DFT results

In the lab, ZnO (P63mc) shows a Grüneisen parameter of 0.81 and a standard entropy of 10.4 cal/(mol K) (298 K, heat capacity integration). In the lab, ZnO (hexagonal, P63mc) shows a linear thermal expansion coefficient of 4 10⁻⁶/K (single crystal, whisker). In the lab, ZnO (zincite, P63mc) shows a heat capacity of 40.25 J/(mol K) (298 K). We ran PET-OMAD-S (machine-learned potential) on ZnO in Cmc21 and found that its mean coefficient of linear thermal expansion at T = 300 K is 3.187 10⁻⁶/K, its average Grüneisen parameter at 300 K is 0.480, its heat capacity C<sub>p</sub> at 300 K is 40.48 J/(mol K) and its entropy at 298.15 K is 45.88 J/(mol K).

Experiment gives NbB2 (P6/mmm) a linear thermal expansion coefficient of 8 10⁻⁶/K (300 to 1300 K), a heat capacity of 11.445 cal/(mol K) (298 K) and a standard entropy of 39 J/(mol K) (298 K). When AlB2-type niobium diboride (NbB2) in P6/mmm, hexagonal is calculated with GGA-PBEsol, the mean coefficient of linear thermal expansion at T = 300 K is 5.585 10⁻⁶/K, the average Grüneisen parameter at 300 K is 1.698, the heat capacity C<sub>p</sub> at 300 K is 49.44 J/(mol K) and the entropy at 298.15 K is 39.09 J/(mol K).